Na3Cr2PaS6 (space group C2/m) was studied in DFT-r2SCAN, where its Cr–S nearest-neighbor distance equals 2.55 angstrom, its Pa–S nearest-neighbor distance equals 2.67 angstrom and its Na–S nearest-neighbor distance equals 2.79 angstrom.